Calculated properties

1T'-TaTe2 in C2/m
functional: r²SCAN+rVV10
bulk resistivity times mean free path along the axis where the product is largest: 89.1 ×10⁻¹⁶ Ω m²

Y4Ta2Sn3C3 in C2/c, #15
functional: r2SCAN meta-GGA
bulk resistivity times mean free path along the axis where the product is largest: 73.0 ×10⁻¹⁶ Ω m²

Y2MgIr4Ga3 in P-4m2, #115
functional: r2SCAN meta-GGA
bulk resistivity times mean free path along the axis where the product is largest: 21.4 ×10⁻¹⁶ Ω m²

Th2PtP2 in P63/mmc
functional: r2SCAN meta-GGA
bulk resistivity times mean free path along the axis where the product is largest: 64.3 ×10⁻¹⁶ Ω m²

La2ScZrPt2 in Ibam, #72
functional: r2SCAN meta-GGA
bulk resistivity times mean free path along the axis where the product is largest: 17.7 ×10⁻¹⁶ Ω m²

LiBaCu2P2 in P-3m1, #164
functional: r2SCAN meta-GGA
bulk resistivity times mean free path along the axis where the product is largest: 24.7 ×10⁻¹⁶ Ω m²

Sr2Au7Zn12 in P-6, #174
functional: r2SCAN meta-GGA
bulk resistivity times mean free path along the axis where the product is largest: 24.3 ×10⁻¹⁶ Ω m²